{"formula": "Ca2Pd2Zn", "sg": "Immm", "xc": "MACE-MPA-0 (machine-learned potential)", "volume of the unit cell [Å³]": 218.5, "number of atoms in the cell": 10, "volume per atom [Å³]": 21.85}
{"formula": "yttrium hexaboride (YB6)", "sg": "Pm-3m", "xc": "DFT (PBEsol)", "volume of the unit cell (7 atoms) [Å³]": 67.78, "volume per atom [Å³]": 9.683}
{"formula": "Rb2AgAuSe2", "sg": "P-6m2", "xc": "PET-MAD-S 1.6+D3(BJ) (machine-learned potential)", "volume of the unit cell [Å³]": 172.3, "number of atoms in the cell": 6}
{"formula": "In2GeSTe2", "sg": "P3m1", "xc": "AM05", "volume of the unit cell [Å³]": 155.1, "number of formula units Z": 1}